DFT results

cubic perovskite CsHgF<sub>3</sub> by PET-OMat-S (machine-learned potential) -> volume of the unit cell 102.1 Å³, number of atoms in the cell 5
monoclinic SiTe<sub>2</sub> (silicon ditelluride) in C2/c by HSE06+D3(BJ) -> volume of the unit cell 371.9 Å³, number of formula units Z 4, volume per atom 31.00 Å³
trigonal CuSnSb in P3m1 by SevenNet-l3i5 (machine-learned potential) (remark: doubtful: it relaxed to a cell whose proportions differ from the given one's by over 8%) -> conventional cell volume 75.09 Å³, number of atoms in the cell 3
rhombohedral CdGaAsSe in R3m by MACE-MPA-0 (machine-learned potential) -> conventional cell volume (hexagonal axes, 12 atoms) 320.9 Å³
hexagonal Hg<sub>3</sub>AsS<sub>4</sub>Br in P6<sub>3</sub>mc by OFR2 -> unit-cell volume 451.8 Å³, number of atoms in the cell 18
GeSi6 in C2 by HSEsol -> cell volume (84 atoms) 1710 Å³
tetragonal Sc<sub>3</sub>Y<sub>2</sub>N<sub>5</sub> in I4/mmm by GGA-PBEsol -> conventional cell volume (20 atoms) 250.7 Å³
rhombohedral Sr<sub>2</sub>Pd<sub>3</sub>Ge in R-3m by GGA-PBEsol -> conventional cell volume (hexagonal axes) 354.7 Å³, number of atoms in the cell 18, volume per atom 19.70 Å³
hexagonal Ta<sub>5</sub>N<sub>6</sub> in P6<sub>3</sub>/mcm by GGA-PBEsol -> cell volume V 239.8 Å³, number of atoms in the cell 22
trigonal Ce<sub>2</sub>N<sub>2</sub>S in P-3m1 by r²SCAN -> unit cell volume (Z = 1) 88.95 Å³, volume per atom 17.79 Å³
cubic BaCaSn<sub>2</sub>O<sub>6</sub> in Fm-3m by GGA-PBE -> conventional cell volume (40 atoms) 561.4 Å³, volume per atom 14.03 Å³
tetragonal VTa<sub>8</sub> in I4/mmm by r²SCAN -> unit cell volume 316.3 Å³, number of formula units Z 2
KDP-type ADA by r²SCAN+D4 -> volume of the unit cell 439.7 Å³, number of atoms in the cell 48
Zr4Ti4CuAg3 in I4mm by r²SCAN -> volume of the unit cell 448.6 Å³, number of formula units Z 2
monoclinic Na<sub>3</sub>Ag<sub>2</sub>AuC<sub>6</sub> in C2/m by LDA -> conventional cell volume (Z = 2) 406.2 Å³
WZ indium(III) arsenide by LDA -> unit-cell volume 110.5 Å³, number of atoms in the cell 4
monoclinic HfZrIr<sub>2</sub>As<sub>2</sub> in Pm by r²SCAN -> volume of the conventional unit cell 456.2 Å³, number of formula units Z 4, volume per atom 19.01 Å³
skutterudite rhodium triarsenide by PBE0 -> unit cell volume (Z = 8) 603.5 Å³
Ni2Zr3S6 in R3 by r²SCAN+rVV10 -> cell volume (hexagonal axes) 599.9 Å³, number of formula units Z 3
monoclinic Sc<sub>2</sub>SbTe<sub>3</sub> in C2/m by r²SCAN+rVV10 -> unit cell volume 4283 Å³, number of atoms in the cell 144
monoclinic C<sub>4</sub>H<sub>14</sub>O<sub>6</sub>P<sub>2</sub>Sn in P2<sub>1</sub>/c by r²SCAN+rVV10 -> volume of the unit cell 515.7 Å³, number of atoms in the cell 54
monoclinic Be<sub>2</sub>CdSe<sub>3</sub> in Cc by r²SCAN -> unit cell volume (24 atoms) 492.0 Å³
monoclinic RbWCl<sub>6</sub> in C2/c by r²SCAN -> unit cell volume (32 atoms) 890.2 Å³, volume per atom 27.82 Å³
rhombohedral YSc<sub>3</sub>Al<sub>3</sub>N<sub>7</sub> in R3m by PET-MAD-S 1.6 (machine-learned potential) -> unit-cell volume (hexagonal axes, Z = 3) 438.1 Å³
trigonal Zr<sub>3</sub>Se<sub>5</sub>Te in P3m1 by BEEF-vdW -> cell volume V (9 atoms) 258.1 Å³
tetragonal Ti<sub>3</sub>PtAu<sub>2</sub> in P4/mmm by r²SCAN -> unit cell volume 100.8 Å³, number of formula units Z 1
rhombohedral TeSe<sub>2</sub> in R-3m by r²SCAN+D4 -> cell volume V (hexagonal axes, 9 atoms) 254.3 Å³
SnPO3 in P21/c by GGA-PBE -> cell volume (20 atoms) 424.6 Å³, volume per atom 21.23 Å³
tetragonal YTe<sub>2</sub> in P4/nmm by HSE06 -> unit-cell volume (6 atoms) 172.9 Å³, volume per atom 28.81 Å³
CoPtNi in P3m1 by GGA-PBEsol -> unit cell volume (3 atoms) 36.84 Å³
triclinic C<sub>8</sub>H<sub>6</sub>N<sub>2</sub>O<sub>2</sub>Se<sub>4</sub> in P-1 by r²SCAN+D3(BJ) -> cell volume (Z = 1) 287.3 Å³, volume per atom 13.06 Å³
trigonal Sr<sub>3</sub>ZnTa<sub>2</sub>O<sub>9</sub> (strontium zinc tantalate) in P-3m1 by r²SCAN -> cell volume (Z = 1) 195.2 Å³